DFT-HSE06 run on EuNi2Si2 [I4/mmm] finished: unit-cell volume = 158.7 Å³, number of formula units Z = 2
DFT-r2SCAN run on Ba3Cu2 [P-6m2] finished: unit-cell volume = 208.9 Å³, number of formula units Z = 1
MACE-MPA-0 (machine-learned potential) run on Hf2TaMn3 [R-3m] finished: unit-cell volume (hexagonal axes) = 283.6 Å³, number of formula units Z = 3
DFT-HSE06 run on GeSn6C [P3m1] finished: unit-cell volume = 227.5 Å³, number of atoms in the cell = 8